DFT results

(001) Zr2Si3 surface (space group Pmma), slab: large by RPBE => RPBE-calculated hydrogen adsorption energy ΔE_H* -0.16 eV, ΔE_OH* (RPBE) -0.69 eV, RPBE ΔΔE_ads (H − OH) 0.52 eV